Simulation summary

* orthorhombic Cl3 K1 Mn1 (Pnma), element: Mn: PBEsol+U+V mean U by linear response 4.91 eV, mean V to the ligands by linear response 0.00 eV, d share of the valence-band top by PBEsol+U+V 19 %
* MnSn2F6 (P21/c), element: Mn: PBEsol+U+V mean U by linear response 6.26 eV, mean V to the ligands by linear response 1.07 eV, d share of the valence-band top by PBEsol+U+V 6 %
* CuMn2F6 (C2/m), element: Cu: PBEsol+U+V mean U by linear response 8.79 eV, mean V to the ligands by linear response 0.98 eV, d share of the valence-band top by PBEsol+U+V 48 %
* KNiO2 (Ima2), element: Ni: PBEsol+U+V mean U by linear response 7.83 eV, mean V to the ligands by linear response 1.68 eV, d share of the valence-band top by PBEsol+U+V 11 %
* NaZr2VF11 (C2/m), element: V: PBEsol+U+V mean U by linear response 6.72 eV, mean V to the ligands by linear response 1.57 eV, d share of the valence-band top by PBEsol+U+V 84 %